Q: What does r2SCAN+U+rVV10 give for Cl8CrKSn2 in P-1?
A: The net magnetic moment is 0.25 μB/atom.